DFT results

LDA predicts that Y2Ir2Al in Immm, No. 71 has a net moment m per formula unit of 0.00 μ_B.

r2SCAN gives CsAgTe in Pmma, No. 51 a net moment m per formula unit of 0.00 μ_B.

r2SCAN predicts that MgMn2N2 in C2/m, No. 12 has a net moment m per formula unit of 0.00 μ_B.

r2SCAN+rVV10 gives GdRhCl6 in C2, No. 5 a net moment m per formula unit of 7.00 μ_B.